| crystal | space group | method | 50 K vibrational entropy [J/(mol K)] | 100 K vibrational entropy [J/(mol K)] | 200 K vibrational entropy [J/(mol K)] | 298 K vibrational entropy [J/(mol K)] | 600 K vibrational entropy [J/(mol K)] | 1000 K vibrational entropy [J/(mol K)] | experiment |
|---|---|---|---|---|---|---|---|---|---|
| Mg2InMoO6 | P1 | r²SCAN+U | 7 | 34 | 106 | 173 | 322 | 443 | - |
| TiRuSi | Pnma | DFT-r2SCAN | 3.9 | 18.6 | 50.4 | 74.7 | 123.6 | 160.8 | - |
| spinel CoRh2O4 | - | r²SCAN+U | 4.9 | 22.4 | 69.3 | 114.8 | 217.7 | 302.4 | - |
| Fe3VSe4 | P-4 | DFT-r2SCAN | 36.8 | 96.0 | 197.6 | 268.8 | 403.2 | 504.0 | - |
| Ba3LaYS6 | R-3c | r²SCAN+rVV10 | 48 | 142 | 292 | 392 | 578 | 716 | - |
| ordered Mg0.5Zn0.5O | Pmc2_1 | DFT-r2SCAN | 2.0 | 8.4 | 23.2 | 36.6 | 66.6 | 91.0 | - |
| β-VO(PO4) | - | DFT-r2SCAN | 6.3 | 24.5 | 67.9 | 107.1 | 199.5 | 280.7 | VO(PO4) (phase not stated): standard entropy = 125.1 J/(mol K) (298 K) |
| MgFe2O4 | Cmcm | r²SCAN+U | 4.9 | 23.1 | 74.9 | 123.2 | 228.9 | 314.3 | MgFe2O4 (magnesioferrite, Fd-3m): standard entropy = 29.6 cal/(mol K) (298.15 K) |
| NiPt2Se6 | C2/m | r²SCAN+rVV10 | 30.6 | 98.1 | 216.9 | 297.9 | 450.0 | 563.4 | - |
| HfCoP | Pnma | DFT-r2SCAN | 4.5 | 20.4 | 53.4 | 78.3 | 127.5 | 165.0 | - |
| ZnAs | P-1 | DFT-r2SCAN | 11.6 | 29.8 | 57.6 | 76.0 | 109.8 | 135.2 | - |
| Ag6SnTe4 | Fmm2 | r²SCAN+rVV10 | 145 | 294 | 472 | 579 | 769 | 909 | - |
| LiDyO2 | Pnma | DFT-r2SCAN | 5.2 | 19.2 | 51.2 | 79.2 | 140.4 | 189.2 | - |
| Nd4MnOSe6 | P63mc | DFT-r2SCAN | 70 | 186 | 355 | 467 | 670 | 822 | - |
| fluorite-type SrCl2 | Fm-3m | r²SCAN+rVV10 | 12.9 | 40.8 | 83.7 | 111.9 | 162.9 | 201.0 | standard entropy = 117 J/(mol K) (298 K) |
| BiGeSbO6 | P312 | DFT-r2SCAN | 15.3 | 47.7 | 115.2 | 175.5 | 307.8 | 416.7 | - |